Within r2SCAN+U and HSE06, Zr15VO32 [P1] (remark: signs depend on the cell's orientation) is found to have a piezoelectric strain coefficient (d11) of -0.4 pC/N, a piezoelectric strain coefficient (d12) of 0.0 pC/N, a piezoelectric strain coefficient (d13) of -0.3 pC/N, a piezoelectric strain coefficient (d14) of -1.5 pC/N, a piezoelectric strain coefficient (d15) of 1.8 pC/N and a piezoelectric strain coefficient (d16) of -2.1 pC/N.

Within r2SCAN, NdP3O9·3H2O [P-6] (remark: signs depend on the cell's orientation) is found to have a piezoelectric strain coefficient (d11) of -3.0 pC/N and a piezoelectric strain coefficient (d22) of 1.5 pC/N.

CdS [R3m] was studied in r2SCAN+rVV10 and r2SCAN (remark: signs depend on the cell's orientation), where its piezoelectric strain coefficient (d15) equals -14.8 pC/N, its piezoelectric strain coefficient (d22) equals 1.9 pC/N, its piezoelectric strain coefficient (d31) equals -5.1 pC/N and its piezoelectric strain coefficient (d33) equals 10.0 pC/N.

Within r2SCAN+rVV10 and r2SCAN, AgAl3As2Te2 [P-4m2] (remark: signs depend on the cell's orientation) is found to have a piezoelectric strain coefficient (d15) of 0.3 pC/N and a piezoelectric strain coefficient (d31) of 0.7 pC/N.